| formula | space group | theory | result |
|---|---|---|---|
| monoclinic Ag1 Cu1 Ge1 Te3 | Cm | SevenNet-l3i5 (machine-learned potential) | unit cell volume (12 atoms) 358.7 Å³ |
| rhombohedral Hg1 Mg2 Te5 Zn2 | R3m | LDA | cell volume (hexagonal axes) 936.8 Å³; number of formula units Z 3 |
| CuBS2 | I-42d | PBEsol | unit-cell volume 220.4 Å³; number of formula units Z 4 |
| Sc3InN4 | R-3m | WC | cell volume V (hexagonal axes, 24 atoms) 279.2 Å³; volume per atom 11.63 Å³ |
| monoclinic Li1 Na1 O4 Ti2 | C2/m | PET-OMat-S (machine-learned potential) | volume of the conventional unit cell 162.2 Å³; number of atoms in the cell 16 |
| tetragonal Pt8 Ru1 | P4/nmm | r²SCAN | unit cell volume 271.4 Å³; number of formula units Z 2 |
| monoclinic K4 Nb2 S11 | C2 | r²SCAN+rVV10 | unit cell volume (Z = 2) 903.4 Å³; volume per atom 26.57 Å³ |
| monoclinic Er1 Ir1 O4 | P21/c | r²SCAN | conventional cell volume 284.9 Å³; number of atoms in the cell 24 |
| orthorhombic Ge1 O1 Pt1 | Pca21 | PBEsol | volume of the unit cell 164.6 Å³; number of formula units Z 4 |
| orthorhombic As2 Ga2 In1 N1 | Imm2 | mBEEF | unit cell volume 242.1 Å³; number of formula units Z 2 |
| orthorhombic Co4 Si1 Y1 | Cmmm | r²SCAN | volume of the conventional unit cell (12 atoms) 167.3 Å³ |
| rhombohedral C7 Cr2 Si2 Ti3 | R3m | SevenNet-l3i5 (machine-learned potential) | volume of the unit cell (hexagonal axes, Z = 3) 486.3 Å³ |